First-principles data

Calculations on HgZnSSe (space group P3m1) with PBEsol yield a volume of the conventional unit cell of 95.14 Å³ and a number of formula units Z of 1.